crystal & space group & system & experiment & theory & remark & E_f [eV atom⁻¹] \\
\hline
Ba8Bi10O27 & R-3 & - & - & r2SCAN meta-GGA & - & -1.84 \\
YTaSbO & P4/nmm & - & - & WC & - & -1.71 \\
LiGdCr2O8 & I-4m2 & - & - & r2SCAN meta-GGA & - & -2.36 \\
Ca2AuP & R3m & - & - & r2SCAN meta-GGA & - & -1.01 \\
InAl4Sb5 & I-4 & - & - & r²SCAN+rVV10 & - & -0.23 \\
C11H13N5O4S & P-1 & - & - & r²SCAN+rVV10 & - & -0.26 \\
Rb2YAcSe4 & P2/m & - & - & r²SCAN+rVV10 & - & -2.04 \\
wurtzite GaSb & - & - & GaSb (F-43m): formation enthalpy -41.8 kJ/mol (298 K) & RPA@r²SCAN & - & -0.22 \\
CsCuMnCl5 & C2/c & - & - & r²SCAN+U+rVV10 & - & -1.42 \\
Sc2PdSi & P2_1/m & - & - & r2SCAN meta-GGA & - & -0.86 \\
TiMoCo2 & Cmmm & - & - & HSE06 hybrid DFT & doubtful: it includes the strain energy of another functional's geometry & 0.29 \\
IrRh3 & Pmmm & - & - & AM05 & - & -0.02 \\
AgCuSnTe3 & P21/m & - & - & vdW-DF2 & doubtful: it includes the strain energy of another functional's geometry & 0.16 \\
Cr0.619Mo0.381Si2 & P6_222 & configurationally random alloy & - & r2SCAN meta-GGA & - & -0.30 \\
LaPt2Si & Cmcm & - & - & r2SCAN meta-GGA & - & -1.23 \\
Ag3In & P6_3/mmc & - & - & HSE06 hybrid DFT & doubtful: it includes the strain energy of another functional's geometry & -0.07 \\
Pd3Sn & Pmmn & - & - & PET-MAD-S 1.6 (machine-learned potential) & - & -0.48 \\
Ca2Cu3Sb & R-3m & - & - & r2SCAN meta-GGA & - & -0.26 \\
NaB3O5 & P21/c & - & formation enthalpy -2299.1 kJ/mol (monoclinic, 298 K) & LAK & - & -2.53 \\
TiV5Cr2 & I4/mmm & - & - & r²SCAN+rVV10 & - & 0.10 \\
Ba5YC6 & C2/m & - & - & DFT (PBEsol) & - & 1.21 \\
Dy2NpN4 & Pbam & - & - & r2SCAN meta-GGA & - & -1.76 \\
Cu8Zn3Si & P1 & - & - & r2SCAN meta-GGA & - & -0.07 \\
BeCdPb2As4 & I-4 & - & - & DFT (PBEsol) & - & 0.04 \\